Computed values

CuAl₃O₆ (space group P-3m1, no. 164) by r2SCAN -> volume of the conventional unit cell (10 atoms) 92.10 Å³
VTaC₂ (space group P4mm, no. 99) by BEEF-vdW -> volume of the conventional unit cell (12 atoms) 123.6 Å³, volume per atom 10.30 Å³
Pb3Ga2O6 (space group I4/mmm) by PBEsol -> volume of the conventional unit cell 307.5 Å³, number of atoms in the cell 22
LiMn2CrO6 (space group R3) by PBE -> volume of the conventional unit cell (hexagonal axes, 30 atoms) 280.8 Å³
cesium lead iodide dibromide (space group P4/mmm, no. 123) by AM05 -> volume of the conventional unit cell 225.3 Å³, number of formula units Z 1
CoNbO4 (space group C2/m) by r2SCAN -> volume of the conventional unit cell 281.3 Å³, number of atoms in the cell 24
Hf₂Pt₃ (space group I4/mmm, no. 139) by r2SCAN -> volume of the conventional unit cell 176.2 Å³, number of formula units Z 2
Sr₅In₂Bi₆ (space group Pbam, no. 55) by r²SCAN+rVV10 -> volume of the conventional unit cell 919.9 Å³, number of formula units Z 2
Cu2S (space group P63/mcm) by HSE06 -> volume of the conventional unit cell 305.3 Å³, number of formula units Z 6
Ag₂HgSiSe₂Te₂ (space group Fmm2, no. 42) by PBEsol -> volume of the conventional unit cell (Z = 4) 892.6 Å³
wurtzite HgS (space group P63mc) by CHGNet 0.3.0 (machine-learned potential) -> volume of the conventional unit cell (4 atoms) 107.9 Å³, volume per atom 26.99 Å³
Mg₂Zr₂NiPdIn₂ (space group P-4m2, no. 115) by r2SCAN -> volume of the conventional unit cell (Z = 1) 150.2 Å³, volume per atom 18.78 Å³
strontium orthogermanate (space group I4/mmm, no. 139) by SevenNet-0 (machine-learned potential) -> volume of the conventional unit cell 189.0 Å³, number of formula units Z 2
TaIr₄Cu₅ (space group P4/mmm, no. 123) by PBE -> volume of the conventional unit cell 271.0 Å³, number of formula units Z 2
Zr₅Al (space group Cmmm, no. 65) by PBEsol -> volume of the conventional unit cell 252.3 Å³, number of formula units Z 2, volume per atom 21.03 Å³
Mg₃Rh₂Au (space group Cmmm, no. 65) by PET-OMat-S (machine-learned potential) -> volume of the conventional unit cell 190.8 Å³, number of formula units Z 2